Calculated properties

* V$_2$HfO$_6$ (#60), double counting: following, bands: pbesol, kelvin: 600: PBEsol+DMFT at 600 K, paramagnetic E$_g$ (DMFT, paramagnetic) 0.0 eV, DMFT long-time local moment along one axis in the paramagnetic state, maximum over sites 0.97 μB, largest instantaneous local magnetic moment along one axis from DMFT 1.55 μB